Crystal	Space group	System	Method	Remark	Result	measured
NH6AsO4	I-42d	-	HSE06	-	ε_∞ 2.40; refractive index 1.55; birefringence δ 0.084; below-bandgap Fresnel reflectance 0.046; electronic dipole polarizability 8.51 Å³ per formula unit	refractive index 1.5217 (tetragonal, at 589 nm, along c)
Ba4NaOSb3	I4/mcm	-	r²SCAN+rVV10	-	E_form -1.56 eV atom⁻¹	-
wolframite InTaO4	P2/c	at 600 K	r2SCAN	-	cubic anharmonicity of the forces at classical thermal amplitudes as a percentage of the harmonic term 20; % of heat-carrying phonon scattering from 4ph processes 8; coherence contribution to lattice thermal conductivity in percent 9	-
CTe4Y5	I4	-	r²SCAN+rVV10	-	elastic tensor component C11 126 GPa; elastic tensor component C12 37.6 GPa; elastic tensor component C13 32.2 GPa; elastic tensor component C44 28.0 GPa; elastic tensor component C66 25.4 GPa	-
Br10K3ORe2	I422	-	r²SCAN+rVV10	-	elastic tensor component C11 32.2 GPa; elastic tensor component C12 11.5 GPa; elastic tensor component C13 14.1 GPa; elastic tensor component C33 38.2 GPa; elastic tensor component C44 10.6 GPa; elastic tensor component C66 10.6 GPa	-
AlCr5Se8	F-43m	-	HSE06	-	calculated band gap E_g 0.86 eV	-
Cs3PbSb3	Cm	-	r²SCAN+rVV10	-	mass density 5.16 g/cm^3; signed distance to the hull of all other phases (positive above) 47 meV atom⁻¹; atomisation energy per atom 2.48 eV atom⁻¹; D(E_F) 0.04 per eV per atom	-
Ag2GeTe3	Cmc21	-	HSE06+D3	-	calculated band gap E_g 0.85 eV	Ag2GeTe3 (phase not stated): band gap 0.25 eV (thermal gap, transport)
Al4Au3La2Zr	P-4m2	-	r2SCAN	metallic, and in good metals electrons carry most of the heat	B/G ratio 2.57; longitudinal wave velocity 4.20 km s⁻¹; transverse elastic wave velocity v_t 2.13 km s⁻¹; mean sound velocity v_m 2.39 km s⁻¹; Debye temperature 255 K; theoretical minimum κ_L 0.61 W/mK	-
O24Pb7SrTi4Zr4	Fmm2	(001) facet	r2SCAN	may be polar	surface energy 0.87 J m⁻²	-
CeCl8Cu3	C2/m	-	HSE06	-	maximum absolute site-projected moment within Ce spheres 0.97 μ_B; maximum absolute site-projected moment within Cu spheres 0.49 μ_B	-
C7H8CuIN2O2	P-1	-	r²SCAN+rVV10	-	G-modulus 7.7 GPa; tensile modulus 20.1 GPa; Poisson's ratio ν 0.30; mass density 2.55 g/cm^3; bulk modulus 14.9 GPa; universal elastic anisotropy index 4.6	-